First-principles data

WC gives TiNiSi₄ (No. 123) (+1.6% biaxial strain in the (100) plane, other dimensions held) an electronic DOS in a window of about ±0.2 eV centered on the Fermi energy of 0.377 states/eV per atom.
r2SCAN meta-GGA gives Pd₄Se (No. 43) a 4d orbital population per Pd atom (occupied states) of 9.3, a Pd 4d-band center vs. E_F (occupied states) of -2.53 eV, a 4p orbital population per Se atom (occupied states) of 4.1 and a Se 4p-band center vs. E_F (occupied states) of -5.77 eV.